[mBEEF] NaLuRhSb in P4222 (remark: doubtful: it includes the strain energy of another functional's geometry): relative energy E_rel (reference: F-43m ordering) = 203.5 meV per atom